Computed values

Compound & Space group & Theory & Largest atomic moment [μB] & Size of the spin polarisation at Fermi level [%] \\
\hline
Ti2NbIn & Fm-3m & r2SCAN meta-GGA & 0.62 & 0.0 \\